DFT results

Q: What does DFT-PBE give for wurtzite gallium arsenide?
A: The volume of the conventional unit cell (Z = 2) is 94.79 Å³.

Task: estimate the revPBE result for the barium copper tin selenide BaCuSnSe$_4$ [I4mm, #107].
Answer: unit cell volume (Z = 2) 425.7 Å³

Task: estimate the PET-MAD-S 1.6 (machine-learned potential) result for the strontium magnesium iridium silicide SrMg$_2$Ir$_4$Si$_4$ [I-42m, #121].
Answer: cell volume V 394.0 Å³ and number of atoms in the cell 22

Task: estimate the DFT (r2SCAN) result for FrScSe2 [P63/mmc].
Answer: cell volume (8 atoms) 240.6 Å³

Task: estimate the hybrid DFT (HSE06) result for Cu$_2$ZnAsS$_4$ [I-42m, #121].
Answer: volume of the unit cell 313.3 Å³ and number of atoms in the cell 16

Q: What does PET-MAD-S 1.6 (machine-learned potential) give for Ti$_4$CS [F222, #22]?
A: The conventional cell volume is 364.3 Å³ and the number of atoms in the cell is 24.

Task: estimate the DFT (r2SCAN) result for TlHf4N2 [Cmcm, #63].
Answer: volume of the conventional unit cell 447.2 Å³ and number of atoms in the cell 28

Q: What does DFT-PBE give for VOs$_2$ intermetallic [I4/mmm, #139]?
A: The conventional cell volume is 85.50 Å³, the number of atoms in the cell is 6 and the volume per atom is 14.25 Å³.

Task: estimate the r2SCAN+D3(BJ) result for PtTiTe$_3$S [P3m1, #156].
Answer: unit cell volume 149.3 Å³ and number of atoms in the cell 6

Task: estimate the hybrid DFT (HSE06) result for ZrRu2Ge2 [I4/mmm].
Answer: unit cell volume (Z = 2) 164.3 Å³ and volume per atom 16.43 Å³

Q: What does PET-OMat-S (machine-learned potential) give for Pd$_3$InSn$_2$ intermetallic [Cmmm, #65]?
A: The unit-cell volume is 251.6 Å³, the number of formula units Z is 2 and the volume per atom is 20.97 Å³.

Task: estimate the DFT (r2SCAN) result for gadolinium pyrosilicate (Gd$_2$Si$_2$O$_7$) [C2/m, #12].
Answer: unit-cell volume (Z = 2) 296.1 Å³

Q: What does DFT (r2SCAN) give for the lithium barium antimonide Li$_4$BaSb$_2$ [P6$_3$/mmc, #194]?
A: The unit cell volume (Z = 2) is 347.3 Å³.

Task: estimate the SevenNet-l3i5 (machine-learned potential) result for TaRuIrAl intermetallic [Pmmm, #47].
Answer: unit cell volume (Z = 1) 59.92 Å³

Q: What does DFT-PBE give for the indium gallium oxide InGaO$_3$ [R3c, #161]?
A: The unit cell volume (hexagonal axes, 30 atoms) is 348.6 Å³ and the volume per atom is 11.62 Å³.

Task: estimate the MACE-MPA-0 (machine-learned potential) result for VRu5 [Cmmm].
Answer: volume of the conventional unit cell 167.2 Å³ and number of atoms in the cell 12